DFT results

- β-Ca3Al2N4: r2SCAN shifted to the HSE06 gap principal index of refraction at λ = 589 nm with vibration direction 8° from c 2.21, n (E ∥ b, λ = 589 nm) 2.25, refractive index at 589 nm for light polarized almost perpendicular to the bc plane 2.25